Within PBEsol, Nb7W6O30 (P3) is found to have an energy of formation of -2.31 eV/atom.
Within r2SCAN+U shifted to the HSE06 gap, Mg8Mn3O11 (magnesium manganese oxide) (R-3m, No. 166) is found to have a refractive index at long wavelengths of 1.80, an electronic permittivity of 3.24, a refractive index at 589 nm of 1.82, a birefringence at long wavelengths of 0.010, a birefringence at 589 nm of 0.012 and a Abbe number of 46.
Within r2SCAN, Sc2IrPd3Si4 (scandium iridium palladium silicide) (P-4m2, No. 115) is found to have an interband ε2 (0.5 eV) of 24, an interband ε2 (0.75 eV) of 19, an interband ε2 (1 eV) of 21, an interband ε2 (1.25 eV) of 21, an interband ε2 (1.5 eV) of 21 and an interband ε2 (2 eV) of 20.
intermetallic Fe4RhPt (Cmmm, No. 65) was studied in r2SCAN, where its elastic constant (C11) equals 316 GPa, its elastic constant (C12) equals 163 GPa, its elastic constant (C13) equals 136 GPa, its elastic constant (C22) equals 253 GPa, its elastic constant (C23) equals 165 GPa and its elastic constant (C33) equals 314 GPa.